Simulation summary

When rhombohedral AlBiO3 is calculated with SevenNet-0 (machine-learned potential), the volume of the unit cell (hexagonal axes, Z = 6) is 340.3 Å³. When BaSiF6 [R-3m] is calculated with DFT-PBE, the volume of the unit cell (hexagonal axes, 24 atoms) is 329.5 Å³ and the volume per atom is 13.73 Å³. When C8H4Cl2N2 [No. 15] is calculated with r2SCAN+D3(BJ)-ATM, the volume of the unit cell (64 atoms) is 774.1 Å³. We ran r2SCAN+U on Cu2BiO3 [No. 12] and found that its volume of the unit cell is 319.4 Å³, its number of atoms in the cell is 24 and its volume per atom is 13.31 Å³. When CuGaOS [P21/c] is calculated with DFT-r2SCAN, the volume of the unit cell is 268.0 Å³ and the number of formula units Z is 4. We ran SevenNet-l3i5 (machine-learned potential) on InNiPdCd [No. 216] and found that its volume of the unit cell (16 atoms) is 268.2 Å³. When Gd2Ba3P4S16 [No. 60] is calculated with DFT-PBE, the volume of the unit cell is 2610 Å³ and the number of formula units Z is 4. We ran DFT-r2SCAN on CuNb2As [No. 11] and found that its volume of the unit cell is 125.4 Å³ and its number of atoms in the cell is 8. When NiAsSe [No. 31] is calculated with DFT-PBEsol, the volume of the unit cell is 99.91 Å³ and the number of formula units Z is 2. When BaMgS2 [P4/mmm] is calculated with DFT-PBE, the volume of the unit cell (Z = 1) is 108.7 Å³. We ran r2SCAN+D4 on HgCuSeBr [No. 51] and found that its volume of the unit cell is 410.2 Å³, its number of formula units Z is 4 and its volume per atom is 25.64 Å³. When TaAg2Al3 [P4mm] is calculated with MACE-MPA-0 (machine-learned potential), the volume of the unit cell is 99.24 Å³ and the number of atoms in the cell is 6. We ran DFT-PBEsol on Cr5Al [Cmmm] (remark: doubtful) and found that its volume of the unit cell is 142.7 Å³, its number of formula units Z is 2 and its volume per atom is 11.89 Å³. We ran PET-OMat-S+D3(BJ) (machine-learned potential) on Al3Sc2YN6 [No. 8] and found that its volume of the unit cell is 251.5 Å³ and its number of formula units Z is 2. When Cu2Sb2Se5 [C2/m] is calculated with vdW-DF2, the volume of the unit cell is 520.8 Å³, the number of atoms in the cell is 18 and the volume per atom is 28.93 Å³. We ran DFT-r2SCAN on TaNaSe2 [No. 187] and found that its volume of the unit cell is 81.27 Å³, its number of formula units Z is 1 and its volume per atom is 20.32 Å³.